Calculated properties

According to a dielectric-dependent hybrid+SOC, the junction between silver antimonate and Ca₀.₅Pb₀.₅Sn₀.₅Ti₀.₅O₃, strained to BiAl₀.₇₅Sc₀.₂₅O₃ (001) (remark: this method failed a lab check: barrier for electrons) has a ΔEc (Ca₀.₅Pb₀.₅Sn₀.₅Ti₀.₅O₃ relative to AgSbO₃) of 2.881 eV.